r2SCAN+rVV10 run on CsGeH (P21/m) finished: conduction-band mass along the layers = 0.18 m_0, electron DOS mass mde = 0.71 m_0, 300 K effective density of conduction-band states NC = 1.5e+19 per cm³, E_CB2 − E_CB1 = 0.74 eV, effective mass (holes) = 1.1 m_0, in-plane hole effective mass = 0.81 m_0
r2SCAN+U+rVV10 run on MgNiCo5O12 (P1) finished: conduction-band mass along the layers = 14 m_0, electron DOS mass mde = 13 m_0, 300 K effective density of conduction-band states NC = 1.2e+21 per cm³, spacing of the two lowest conduction bands in the spin channel of the CBM = 0.07 eV, effective mass (holes) = 9.1 m_0, in-plane hole effective mass = 6.4 m_0
r2SCAN+rVV10 run on LiTl2CuS2 (Ibam) finished: conduction-band mass along the layers = 0.30 m_0, electron DOS mass mde = 0.64 m_0, 300 K effective density of conduction-band states NC = 1.3e+19 per cm³, E_CB2 − E_CB1 = 0.67 eV, effective mass (holes) = 0.67 m_0, in-plane hole effective mass = 0.58 m_0
r2SCAN+U+rVV10 run on FeCrO2Cl2 (Pmm2) finished: conduction-band mass along the layers = 6.1 m_0, electron DOS mass mde = 9.1 m_0, 300 K effective density of conduction-band states NC = 6.8e+20 per cm³, spacing of the two lowest conduction bands in the spin channel of the CBM = 0.06 eV, separation between the spin-up and spin-down conduction band minima = 0.06 eV, effective mass (holes) = 1.4 m_0
r2SCAN+rVV10 run on UTe2Br2 (C2/m) finished: conduction-band mass along the layers = 0.87 m_0, electron DOS mass mde = 3.2 m_0, 300 K effective density of conduction-band states NC = 1.4e+20 per cm³, spacing of the two lowest conduction bands in the spin channel of the CBM = 0.00 eV, effective mass (holes) = 1.3 m_0, in-plane hole effective mass = 1.8 m_0